Computed values

Task: estimate the r²SCAN result for a random alloy of Ta0.75V0.25 in Im-3m.
Answer: energy of formation 0.04 eV/atom

Q: What does r2SCAN+D4 give for LiBiSeI2 in P3c1, trigonal?
A: The energy of formation is -0.80 eV/atom.

Q: What does vdW-DF-C09 give for Ti2Pt2PbSi in P-4m2 (remark: doubtful: it includes the strain energy of another functional's geometry)?
A: The energy of formation is -0.65 eV/atom.

Task: estimate the r²SCAN result for Ag5Zn7 in C2/m, monoclinic.
Answer: energy of formation -0.02 eV/atom